We ran PET-MAD-S 1.6 (machine-learned potential) on In₂LaRbI₆ [R3, no. 146] and found that its volume of the unit cell (hexagonal axes, Z = 3) is 1485 Å³. When CuAu-ordered GaP₀.₅As₀.₅ is calculated with GFN1-xTB (tight binding), the cell volume (4 atoms) is 92.71 Å³. We ran r²SCAN on ordered Mg₀.₂Hg₀.₈S₀.₂Te₀.₈ [Imm2, no. 44] and found that its volume of the unit cell (20 atoms) is 655.9 Å³ and its volume per atom is 32.79 Å³. We ran r2SCAN+rVV10 on TaTi₂S₆ [P-31m, no. 162] and found that its volume of the conventional unit cell (Z = 1) is 174.1 Å³ and its volume per atom is 19.34 Å³. We ran GGA-PBEsol on ordered Hg₀.₅Zn₀.₅Te [I-42d, no. 122] and found that its unit-cell volume is 496.3 Å³, its number of atoms in the cell is 16 and its volume per atom is 31.02 Å³. When CuScS2 [I-42d] is calculated with HSE06, the cell volume is 340.6 Å³, the number of atoms in the cell is 16 and the volume per atom is 21.29 Å³. When rocksalt AlSb is calculated with r2SCAN+D3(BJ), the conventional cell volume is 184.3 Å³ and the number of formula units Z is 4. We ran r²SCAN on ordered Cs₀.₅Rb₀.₅Sc₃Hf₂N₆ [P2/m, no. 10] and found that its volume of the conventional unit cell (24 atoms) is 314.2 Å³ and its volume per atom is 13.09 Å³.